Computed values

Within r2SCAN meta-GGA, LiLu(CN2)2 (Pbcn) is found to have a V/N of 12.5 A^3/atom.